[r2SCAN+U] Ba4Mn3O7(BO3) [Amm2, no. 38], at 300 K: median speed (heat carriers along the best direction) = 2.0 km/s, median lifetime (heat carriers along the best direction) = 1.1 ps
[r2SCAN] Sc2(TeO3)3 [P6_3/m, no. 176], at 300 K: median speed (heat carriers along the best direction) = 1.6 km/s, median lifetime (heat carriers along the best direction) = 6.9 ps
[r2SCAN+U] Ba2Zn2Ga2Cr7Sn2O22 [P-3m1, no. 164], at 600 K: median speed (heat carriers along the worst direction) = 2.2 km/s, median lifetime (heat carriers along the worst direction) = 13 ps
[r2SCAN+rVV10] monoclinic As2Se3 [P2_1/c, no. 14], at 300 K: median speed (heat carriers along the worst direction) = 1.0 km/s, median lifetime (heat carriers along the worst direction) = 17 ps
[r2SCAN+rVV10] GdOBr [P4/nmm, no. 129], at 300 K: median speed (heat carriers along the best direction) = 2.0 km/s, median lifetime (heat carriers along the best direction) = 8.6 ps
[r2SCAN+rVV10] CoGeTe3 [R-3, no. 148], at 300 K: median speed (heat carriers along the best direction) = 2.1 km/s, median lifetime (heat carriers along the best direction) = 46 ps
[r2SCAN+rVV10] CrPS4 [P-1, no. 2], at 600 K: median speed (heat carriers along the best direction) = 3.2 km/s, median lifetime (heat carriers along the best direction) = 4.7 ps
[r2SCAN] MgCN2 [P6_3/mmc, no. 194], at 600 K: median speed (heat carriers) = 4.6 km/s
[r2SCAN] BaZnTe2O7 [Ama2], at 300 K: median speed (heat carriers along the best direction) = 2.1 km/s, median lifetime (heat carriers along the best direction) = 7.5 ps